Calculated properties

DFT (PBE) gives Na2Sb2O3Se in Imm2 a unit cell volume of 322.1 Å³ and a number of atoms in the cell of 16.